K₆MgI₈ [Fm-3m] by r2SCAN+rVV10 -> unit cell volume 2657 Å³, number of atoms in the cell 60
CsBeSF [P-6m2] by DFT-HSE06 -> unit cell volume (12 atoms) 315.6 Å³
La₆N₃S₄Cl [Pnma] by DFT-r2SCAN -> unit cell volume 1335 Å³, number of formula units Z 4
V₃N₂ [P31m] by DFT-r2SCAN -> unit cell volume 145.8 Å³, number of atoms in the cell 15, volume per atom 9.720 Å³
NbCo₂ [P-3m1] by DFT-PBEsol -> unit cell volume 38.81 Å³, number of formula units Z 1
Sc₂NiPt₂ [Immm] by DFT-r2SCAN -> unit cell volume (10 atoms) 173.2 Å³
BaIn₂F₈ [C2/m] by DFT-r2SCAN -> unit cell volume 284.0 Å³, number of formula units Z 2
MoSi2 [P6/mmm] by DFT-PBEsol -> unit cell volume (3 atoms) 40.93 Å³, volume per atom 13.64 Å³
Cs₂Ag₂ZrSe₄ [C222] by DFT-r2SCAN -> unit cell volume 582.1 Å³, number of formula units Z 2
CrFeO3 [R32] by DFT-PBE -> unit cell volume (hexagonal axes) 298.3 Å³, number of formula units Z 6, volume per atom 9.945 Å³
Pd₇Ag [Fm-3m] by GFN1-xTB (tight binding) -> unit cell volume (Z = 4) 519.2 Å³, volume per atom 16.23 Å³
Nb₅Ga₃ [I4/mcm] by HSEsol -> unit cell volume (Z = 4) 523.5 Å³, volume per atom 16.36 Å³